r²SCAN gives tetragonal WO3 [P4/ncc] a cell volume of 216.6 Å³ and a number of atoms in the cell of 16. r²SCAN+rVV10 predicts that BiCrTe2 [R-3m] has a volume of the unit cell (hexagonal axes, Z = 3) of 353.4 Å³. r²SCAN predicts that Zr3FeSb5 [P63/mcm] has a unit cell volume (18 atoms) of 403.2 Å³. PBEsol predicts that TiNb6Pb [Amm2] has a conventional cell volume (16 atoms) of 288.8 Å³ and a volume per atom of 18.05 Å³. PBEsol gives Ni3PdAl4Pb4 [P-43m] a volume of the unit cell (12 atoms) of 226.7 Å³. vdW-DF-cx predicts that ScGaN2 [R-3m] has a unit cell volume (hexagonal axes) of 126.1 Å³, a number of formula units Z of 3 and a volume per atom of 10.51 Å³. PBEsol predicts that LiAgCl2 [Pmmn] has a unit cell volume of 148.5 Å³ and a number of formula units Z of 2. r²SCAN predicts that BiCdO2F [P-1] has a cell volume (10 atoms) of 168.5 Å³ and a volume per atom of 16.85 Å³.